First-principles data

Q: What does DFT-r2SCAN give for Nb4Ir5Ga (space group Pmmm)?
A: The volume-normalized absorption cross section of a small nanosphere in water (400–700 nm) is 9.0 μm²/μm³ and the volume-normalized absorption cross section of a small nanosphere in water (700–1350 nm) is 5.7 μm²/μm³.

Task: estimate the DFT-r2SCAN result for Ta4SiB (space group #124).
Answer: volume-normalized absorption cross section of a small nanosphere in water (400–700 nm) 11 μm²/μm³ and volume-normalized absorption cross section of a small nanosphere in water (700–1350 nm) 4.4 μm²/μm³

Task: estimate the DFT-r2SCAN result for Zn2Ga2Sn (space group #139).
Answer: volume-normalized absorption cross section of a small nanosphere in water (400–700 nm) 4.8 μm²/μm³ and volume-normalized absorption cross section of a small nanosphere in water (700–1350 nm) 1.8 μm²/μm³

Q: What does DFT-r2SCAN give for Ca3PtIn3Si2 (space group P-62m)?
A: The volume-normalized absorption cross section of a small nanosphere in water (400–700 nm) is 15 μm²/μm³ and the volume-normalized absorption cross section of a small nanosphere in water (700–1350 nm) is 3.6 μm²/μm³.

Q: What does DFT-r2SCAN give for SrCaAg2 (space group P4/mmm)?
A: The volume-normalized absorption cross section of a small nanosphere in water (400–700 nm) is 37 μm²/μm³ and the volume-normalized absorption cross section of a small nanosphere in water (700–1350 nm) is 12 μm²/μm³.

Q: What does DFT-r2SCAN give for WRh3 (space group #59)?
A: The volume-normalized absorption cross section of a small nanosphere in water (400–700 nm) is 6.1 μm²/μm³ and the volume-normalized absorption cross section of a small nanosphere in water (700–1350 nm) is 2.9 μm²/μm³.

Task: estimate the DFT-r2SCAN result for ordered SrMg0.5Zn1.5 (space group #44).
Answer: volume-normalized absorption cross section of a small nanosphere in water (400–700 nm) 44 μm²/μm³ and volume-normalized absorption cross section of a small nanosphere in water (700–1350 nm) 4.9 μm²/μm³

Q: What does DFT-r2SCAN give for Y2Pt4ZnSi3 (space group #115)?
A: The volume-normalized absorption cross section of a small nanosphere in water (400–700 nm) is 23 μm²/μm³ and the volume-normalized absorption cross section of a small nanosphere in water (700–1350 nm) is 7.0 μm²/μm³.

Task: estimate the DFT-r2SCAN result for Au6Zn8Ge (space group R-3).
Answer: volume-normalized absorption cross section of a small nanosphere in water (400–700 nm) 13 μm²/μm³ and volume-normalized absorption cross section of a small nanosphere in water (700–1350 nm) 3.3 μm²/μm³

Q: What does r2SCAN+rVV10 give for HgIBr3 (space group #12)?
A: The volume-normalized absorption cross section of a small nanosphere in water (400–700 nm) is 5.8 μm²/μm³ and the volume-normalized absorption cross section of a small nanosphere in water (700–1350 nm) is 13 μm²/μm³.

Q: What does DFT-r2SCAN give for Y5PdS4 (space group #12)?
A: The volume-normalized absorption cross section of a small nanosphere in water (400–700 nm) is 37 μm²/μm³ and the volume-normalized absorption cross section of a small nanosphere in water (700–1350 nm) is 7.7 μm²/μm³.

Task: estimate the r2SCAN+rVV10 result for Ca6IrTe2 (space group #189).
Answer: volume-normalized absorption cross section of a small nanosphere in water (400–700 nm) 23 μm²/μm³ and volume-normalized absorption cross section of a small nanosphere in water (700–1350 nm) 8.9 μm²/μm³